| Crystal | Symmetry | Theory | Calculated VBM–CBM gap [eV] |
|---|---|---|---|
| ScAlWO6 | P-31c | AM05 | 2.41 |